Simulation summary

crystal  space group  method  result
Sn₂Ti₅Sb  #55  r2SCAN  Ti 3d partial density of states at the Fermi level per eV per Ti atom 0.85; Sn 5s partial density of states at the Fermi level per eV per Sn atom 0.010; Sn 5p partial density of states at the Fermi level per eV per Sn atom 0.12; Sb 5s partial density of states at the Fermi level per eV per Sb atom 0.014; Sb 5p partial density of states at the Fermi level per eV per Sb atom 0.071
skutterudite Ru₄SrSb₁₂  -  r2SCAN  Sr 4d partial density of states at the Fermi level per eV per Sr atom 0.088; Ru 4d partial density of states at the Fermi level per eV per Ru atom 0.71; Sb 5s partial density of states at the Fermi level per eV per Sb atom 0.008; Sb 5p partial density of states at the Fermi level per eV per Sb atom 0.34
Ga₃Rh  #136  r2SCAN  Rh 4d partial density of states at the Fermi level per eV per Rh atom 0.18; Ga 4s partial density of states at the Fermi level per eV per Ga atom 0.022; Ga 4p partial density of states at the Fermi level per eV per Ga atom 0.12
Cu₃Ir  #166  r2SCAN  Ir 5d partial density of states at the Fermi level per eV per Ir atom 1.20; Cu 3d partial density of states at the Fermi level per eV per Cu atom 0.13
Sr3Co4Sn4  I-43m  r2SCAN  Sr 4d partial density of states at the Fermi level per eV per Sr atom 0.26; Co 3d partial density of states at the Fermi level per eV per Co atom 0.69; Sn 5s partial density of states at the Fermi level per eV per Sn atom 0.018; Sn 5p partial density of states at the Fermi level per eV per Sn atom 0.30
In₂Ni₂Sc  #164  r2SCAN  Sc 3d partial density of states at the Fermi level per eV per Sc atom 0.39; Ni 3d partial density of states at the Fermi level per eV per Ni atom 0.28; In 5s partial density of states at the Fermi level per eV per In atom 0.024; In 5p partial density of states at the Fermi level per eV per In atom 0.26
CuTc₃Ce₂  #12  r2SCAN  Ce 5d partial density of states at the Fermi level per eV per Ce atom 0.52; Ce 4f partial density of states at the Fermi level per eV per Ce atom 1.37; Tc 4d partial density of states at the Fermi level per eV per Tc atom 0.59; Cu 3d partial density of states at the Fermi level per eV per Cu atom 0.11
Zn₄Pd₄Sc₃  #71  r2SCAN  Sc 3d partial density of states at the Fermi level per eV per Sc atom 0.94; Pd 4d partial density of states at the Fermi level per eV per Pd atom 0.12; Zn 3d partial density of states at the Fermi level per eV per Zn atom 0.008
Pt₂Mg₂Y  #139  r2SCAN  Y 4d partial density of states at the Fermi level per eV per Y atom 0.71; Pt 5d partial density of states at the Fermi level per eV per Pt atom 0.16
BaAu3Sn  P4/nmm  r2SCAN  Ba 5d partial density of states at the Fermi level per eV per Ba atom 0.72; Au 5d partial density of states at the Fermi level per eV per Au atom 0.058; Sn 5s partial density of states at the Fermi level per eV per Sn atom 0.083; Sn 5p partial density of states at the Fermi level per eV per Sn atom 0.42
VCr5Rh6  Immm  r2SCAN  V 3d partial density of states at the Fermi level per eV per V atom 1.08; Cr 3d partial density of states at the Fermi level per eV per Cr atom 0.90; Rh 4d partial density of states at the Fermi level per eV per Rh atom 0.58
ordered Ta₀.₂₅Nb₀.₇₅Te₂  #187  r²SCAN+rVV10  Ta 5d partial density of states at the Fermi level per eV per Ta atom 0.97; Nb 4d partial density of states at the Fermi level per eV per Nb atom 0.84; Te 5s partial density of states at the Fermi level per eV per Te atom 0.010; Te 5p partial density of states at the Fermi level per eV per Te atom 0.19
RhRu₂V₅  #139  r2SCAN  V 3d partial density of states at the Fermi level per eV per V atom 1.14; Ru 4d partial density of states at the Fermi level per eV per Ru atom 0.34; Rh 4d partial density of states at the Fermi level per eV per Rh atom 0.80
Ga₄Ag₄Mg₅  #87  r2SCAN  Ag 4d partial density of states at the Fermi level per eV per Ag atom 0.044; Ga 4s partial density of states at the Fermi level per eV per Ga atom 0.11; Ga 4p partial density of states at the Fermi level per eV per Ga atom 0.38
LaMg2Cu2  I4/mmm  r2SCAN  La 5d partial density of states at the Fermi level per eV per La atom 1.30; La 4f partial density of states at the Fermi level per eV per La atom 0.13; Cu 3d partial density of states at the Fermi level per eV per Cu atom 0.080
In₈IrLa₂  #123  r2SCAN  La 5d partial density of states at the Fermi level per eV per La atom 0.46; La 4f partial density of states at the Fermi level per eV per La atom 0.13; Ir 5d partial density of states at the Fermi level per eV per Ir atom 0.36; In 5s partial density of states at the Fermi level per eV per In atom 0.070; In 5p partial density of states at the Fermi level per eV per In atom 0.23
Au₃Y₂Ca₂  #166  r2SCAN  Ca 3d partial density of states at the Fermi level per eV per Ca atom 0.43; Y 4d partial density of states at the Fermi level per eV per Y atom 1.14; Au 5d partial density of states at the Fermi level per eV per Au atom 0.054
Cu₂Y₈S  #12  r2SCAN  Y 4d partial density of states at the Fermi level per eV per Y atom 0.81; Cu 3d partial density of states at the Fermi level per eV per Cu atom 0.078; S 3p partial density of states at the Fermi level per eV per S atom 0.033
Al₃AgPd₂  #123  r2SCAN  Pd 4d partial density of states at the Fermi level per eV per Pd atom 0.16; Ag 4d partial density of states at the Fermi level per eV per Ag atom 0.042; Al 3p partial density of states at the Fermi level per eV per Al atom 0.26
tetragonal Fe3B  I-4  r2SCAN  Fe 3d partial density of states at the Fermi level per eV per Fe atom 0.54; B 2p partial density of states at the Fermi level per eV per B atom 0.19
PuLa₂Sr₃Te₆  #12  r²SCAN+rVV10  Sr 4d partial density of states at the Fermi level per eV per Sr atom 0.30; La 5d partial density of states at the Fermi level per eV per La atom 1.12; La 4f partial density of states at the Fermi level per eV per La atom 0.15; Pu 6d partial density of states at the Fermi level per eV per Pu atom 0.39; Pu 5f partial density of states at the Fermi level per eV per Pu atom 1.24; Te 5s partial density of states at the Fermi level per eV per Te atom 0.003
Ti₅Ge₃N  #193  r2SCAN  Ti 3d partial density of states at the Fermi level per eV per Ti atom 0.81; Ge 4s partial density of states at the Fermi level per eV per Ge atom 0.004; Ge 4p partial density of states at the Fermi level per eV per Ge atom 0.084; N 2p partial density of states at the Fermi level per eV per N atom 0.071
Ag₄Br₃Cl₂  #15  r²SCAN+rVV10  Ag 4d partial density of states at the Fermi level per eV per Ag atom 0.69; Br 4p partial density of states at the Fermi level per eV per Br atom 0.96; Cl 3p partial density of states at the Fermi level per eV per Cl atom 0.64
Al₆Ga₂Rh  #189  r2SCAN  Rh 4d partial density of states at the Fermi level per eV per Rh atom 0.16; Ga 4s partial density of states at the Fermi level per eV per Ga atom 0.020; Ga 4p partial density of states at the Fermi level per eV per Ga atom 0.21; Al 3p partial density of states at the Fermi level per eV per Al atom 0.16